Mn4AlSnC2 (P-6m2) / DFT (r2SCAN) / density of states at the Fermi level: 0.51 per eV per atom
Ga4PdSc (Cmcm) / DFT (r2SCAN) / volume: 17.0 A^3/atom
Ba3Cr2O9W (P6_3/mmc) / r²SCAN+U shifted to the HSE06 gap / n∞: 2.21 / electronic dielectric constant: 4.88 / 589 nm refractive index: 2.29 / Δn (long-wavelength limit): 0.043 / 589 nm birefringence: 0.056 / Vd: 18
AlBa2InPd6 (C2/m) / DFT (r2SCAN) / Drude plasma frequency: 3.23 eV / rms Fermi velocity ⟨v_F²⟩^(1/2): 5.61 ×10⁵ m/s / ρ·λ: 27.6 ×10⁻¹⁶ Ω m² / min. plasma freq.: 2.95 eV / maximum plasma frequency: 3.42 eV / product of bulk resistivity and mean free path (ρ0λ) along the optimal axis: 24.4 ×10⁻¹⁶ Ω m²
CaCu2GeS4 (I-42m) / DFT (r2SCAN) (remark: signs depend on the cell's orientation) / electronic contribution to the electro-optic coefficient r41: 1.67 pm/V / electronic contribution to the electro-optic coefficient r63: 1.61 pm/V
moganite (O2Si) (C2/c), applied [010]–[001] shear of +3% / HSE06+BSE / electron–hole binding energy of the lowest direct excitonic state: 1.102 eV / n_BSE(589 nm): 1.603 [measured: unstrained O2Si (amorphous, fused silica): refractive index = 1.55 (at 200 nm); unstrained O2Si (α-quartz, P3121): exciton binding energy = 0.6 eV (single crystal, approximate, absorption edge minus first exciton peak)]
1T-SiTe2 (P-3m1) / DFT (PBEsol) (remark: doubtful: two programs disagree under PBEsol) / ρ × λ parallel to the c axis: 89.89 10⁻¹⁶ Ω m²
AgF5RbY (C2/c) / DFT (r2SCAN) / computed minimum direct energy gap: 3.36 eV
Ag4Au4Bi (I4/mmm) / DFT (r2SCAN) / R at λ = 450 nm: 64 % / R at λ = 550 nm: 71 % / R at λ = 633 nm: 74 % / R at λ = 650 nm: 74 %
Au2InO6Sc (P2/m) / DFT (PBEsol) (remark: doubtful) / one-third of the trace of the high-frequency dielectric tensor: 7.305 / directionally averaged long-wavelength refractive index: 2.703
PdSbSe4 (C2/m) / r²SCAN+rVV10 / free-carrier plasma energy without interband screening: 2.61 eV / lowest principal unscreened plasma frequency: 2.29 eV / position of the lowest plasmon resonance: 19.06 eV / αs (opaque sample): 55 % / visible light transmittance of a 10 nm film: 24 % / hyperbolic bandwidth: 0.00 eV
C2Na2Pt (P-3m1), calculated at 300 K / DFT (r2SCAN) / phonon thermal conductivity in the a direction inside one 100 nm grain: 1.5 W/(m K) / κL along b in a single 100 nm grain: 1.5 W/(m K) / lattice thermal conductivity along the c axis within a single 100 nm grain: 17 W/(m K)